Simulation summary

DFT (PBE) gives Zn₄ReGa intermetallic [F4̄3m, No. 216] a volume of the unit cell (24 atoms) of 348.7 Å³. PET-OMat-S (machine-learned potential) predicts that ordered InP₀.₇₅Sb₀.₂₅ [P3m1, No. 156] has a volume of the unit cell (8 atoms) of 230.3 Å³. MACE-MPA-0 (machine-learned potential) gives LuScCu₄O₈ (lutetium scandium copper oxide) [I4̄, No. 82] a volume of the unit cell of 292.0 Å³, a number of atoms in the cell of 28 and a volume per atom of 10.43 Å³. DFT (r2SCAN) gives Co₄Ni₅Pt intermetallic [Amm2, No. 38] a volume of the unit cell of 223.0 Å³, a number of atoms in the cell of 20 and a volume per atom of 11.15 Å³. r2SCAN+rVV10 gives IrTe₂ (iridium telluride) [C2, No. 5] a volume of the unit cell (Z = 16) of 1169 Å³ and a volume per atom of 24.35 Å³. DFT (r2SCAN) gives TiNbMo2 [Fm-3m] a volume of the unit cell of 258.9 Å³ and a number of formula units Z of 4. r2SCAN+SOC gives Cs₂Rb₂ZnBi₂ intermetallic [R3̄m, No. 166] a volume of the unit cell (hexagonal axes, 21 atoms) of 1118 Å³. DFT (PBE) gives PbF₄ (lead fluoride) [I4₁/a, No. 88] a volume of the unit cell of 756.4 Å³ and a number of formula units Z of 8. PET-OMat-S (machine-learned potential) gives Al₄GaInP₂As₄ [C2/m, No. 12] a volume of the unit cell (Z = 2) of 451.4 Å³ and a volume per atom of 18.81 Å³. PET-OMat-S (machine-learned potential) predicts that Ga₂AlAs₃ (gallium aluminum arsenide) [Cmc2₁, No. 36] has a volume of the unit cell (Z = 4) of 569.1 Å³. r2SCAN+D4 gives Nowotny–Juza CdLiP a volume of the unit cell of 223.4 Å³ and a number of atoms in the cell of 12. r2SCANh gives W₈HgPbBa₂₂O₄₈ [P1̄, No. 2] a volume of the unit cell (Z = 1) of 1297 Å³.